1. ordered GeSe0.2Te0.8 (I4/mmm, tetragonal): DFT-PBEsol volume of the unit cell 498.2 Å³, number of atoms in the cell 20, volume per atom 24.91 Å³
2. BaCu4Al8 (I4/mmm, tetragonal): r2SCAN+rVV10 conventional cell volume (26 atoms) 413.4 Å³
3. CrMoO3 (R-3, rhombohedral): r2SCAN+rVV10 unit cell volume (hexagonal axes, Z = 6) 304.5 Å³
4. Pt3AgCu2Al2 (Pmmm, orthorhombic): DFT-HSE06 volume of the unit cell (8 atoms) 113.0 Å³
5. La4PdAu (P4/mcc): DFT-r2SCAN volume of the unit cell 363.2 Å³, number of formula units Z 2, volume per atom 30.27 Å³
6. CsB12N12(N3) (P1, triclinic): DFT-r2SCAN unit cell volume 330.7 Å³, number of atoms in the cell 28
7. Heusler Pd2ZrIn: DFT-r2SCAN cell volume (Z = 4) 285.0 Å³
8. KSrCO3F (P-6m2): CHGNet 0.3.0 (machine-learned potential) unit cell volume (7 atoms) 116.4 Å³
9. Zn2HfSnO6 (R3, rhombohedral): SevenNet-0 (machine-learned potential) unit-cell volume (hexagonal axes, 30 atoms) 354.0 Å³, volume per atom 11.80 Å³
10. Fe3GaO6 (Ima2): r2SCAN+U volume of the unit cell (Z = 8) 872.0 Å³, volume per atom 10.90 Å³
11. L12 scandium trialuminide: r2SCAN0 cell volume V (4 atoms) 67.84 Å³, volume per atom 16.96 Å³
12. Ca2GaGeN (P2_1/m, monoclinic): DFT-r2SCAN volume of the unit cell (Z = 2) 201.8 Å³, volume per atom 20.18 Å³
13. SiCP2 (Pmn2_1, orthorhombic): rev-vdW-DF2 conventional cell volume 117.8 Å³, number of atoms in the cell 8
14. Bi4STe4Se (Cm, monoclinic): GFN1-xTB (tight binding) unit-cell volume 554.2 Å³, number of formula units Z 2
15. LiZnTiWO6 (R3): r2SCAN+rVV10 conventional cell volume (hexagonal axes) 305.7 Å³, number of atoms in the cell 30, volume per atom 10.19 Å³
16. LaTeO (Cmce, orthorhombic): SevenNet-0 (machine-learned potential) cell volume 574.9 Å³, number of formula units Z 8, volume per atom 23.95 Å³
17. In2Ga3Se3 (P-3): r2SCAN+rVV10 unit cell volume 824.6 Å³, number of formula units Z 4
18. Ag3SbSe3 (R3c, rhombohedral): PET-OMAD-S (machine-learned potential) (remark: doubtful: it relaxed to a cell whose proportions differ from the given one's by over 8%) unit cell volume (hexagonal axes, Z = 6) 977.7 Å³, volume per atom 23.28 Å³
19. TiTaCu2 (P-6m2, hexagonal): TM (remark: doubtful: the cell isn't fully relaxed) unit-cell volume (Z = 1) 58.53 Å³
20. Ag2CuSn (Pmm2, orthorhombic): DFT-PBEsol volume of the conventional unit cell 134.5 Å³, number of formula units Z 2
21. MgZn3O4 (P3m1): DFT-PBEsol unit-cell volume 94.89 Å³, number of formula units Z 1, volume per atom 11.86 Å³
22. Cd3In (Pm-3m, cubic): WC conventional cell volume 88.28 Å³, number of formula units Z 1, volume per atom 22.07 Å³
23. CoPd2Ni6 (C2/m, monoclinic): DFT-PBEsol volume of the unit cell (Z = 2) 205.4 Å³
24. YFCl2 (P6_3/mmc, hexagonal): DFT (LDA) cell volume 158.8 Å³, number of atoms in the cell 8